DFT results

r2SCAN+U predicts that AlCrO2(OH)2 in Pm has a net moment per formula unit of 0.00 μB.

MS2 predicts that Co2Al5 in #194 has a net moment per formula unit of 0.00 μB.

r²SCAN predicts that B2CS in #160 has a net moment per formula unit of 0.00 μB.

r²SCAN gives PaSc3Ru3 in #160 a net moment per formula unit of 0.00 μB.

r²SCAN predicts that BaAg2MgV2O8 in P-3 has a net moment per formula unit of 0.00 μB.

r²SCAN predicts that HfTi2Al5 in #139 has a net moment per formula unit of 0.00 μB.

vdW-DF-cx gives VMoI6 in P-31m (remark: another spin order may be lower) a net moment per formula unit of 4.1 μB.

HSE06+D3 predicts that Na9H4F5 in #71 has a net moment per formula unit of 0.00 μB.

r²SCAN gives CoNi in #164 a net moment per formula unit of 2.47 μB.

GGA-PBEsol predicts that Sr2VWO6 in #225 (remark: not the ground state) has a net moment per formula unit of 0.77 μB.

r²SCAN predicts that AcFe5P3 in #63 has a net moment per formula unit of 12.68 μB.

r²SCAN gives Ag16Mg7HgGe8O32 in #82 a net moment per formula unit of 0.00 μB.

r²SCAN predicts that Y6Fe3Ni in #38 (remark: the magnetic order is undecided) has a net moment per formula unit of 4.21 μB.

r2SCAN+rVV10 predicts that Si3AsTe6 in #11 has a net moment per formula unit of 0.00 μB.

r2SCAN+rVV10 predicts that IrSb2 in P21/c has a net moment per formula unit of 0.00 μB.

r²SCAN predicts that NaLaTa2O7 in Cmc21 has a net moment per formula unit of 0.00 μB.

r²SCAN gives YRhIn2 in #63 a net moment per formula unit of 0.00 μB.

r²SCAN gives Ni7CuGeSi3 in #6 a net moment per formula unit of 0.00 μB.

r2SCAN+rVV10 gives KPdBr3 in #62 a net moment per formula unit of 0.00 μB.

rSCAN predicts that Pt2Ni3 in C2/m (remark: another spin order may be lower) has a net moment per formula unit of 3.11 μB.

r²SCAN predicts that KNaOsF6 in #149 has a net moment per formula unit of 2.00 μB.

r2SCAN+rVV10 predicts that Be(N3)Cl in #174 has a net moment per formula unit of 0.00 μB.

r²SCAN predicts that KSbS2 in #15 has a net moment per formula unit of 0.00 μB.

r²SCAN gives Cs8Hg7RuH8F48 in #1 (remark: the magnetic order is undecided) a net moment per formula unit of 3.93 μB.

r²SCAN predicts that Sc6Ta3C6S2Cl in #164 has a net moment per formula unit of 0.00 μB.

r²SCAN gives Li7Cu4Si4 in #115 a net moment per formula unit of 0.00 μB.

r²SCAN gives Ho3Ir in #62 (remark: 4f moments left out) a net moment per formula unit of 0.00 μB.

r²SCAN gives CaIr3Si2 in #74 a net moment per formula unit of 0.00 μB.

r²SCAN gives KLi3I4 in #121 a net moment per formula unit of 0.00 μB.

WC predicts that MnMoP2 in #164 (remark: another spin order may be lower) has a net moment per formula unit of 1.38 μB.

r²SCAN predicts that Li2Ga2TeSe3 in C2 has a net moment per formula unit of 0.00 μB.

r²SCAN gives Hf3H2Te2 in I41/acd a net moment per formula unit of 0.00 μB.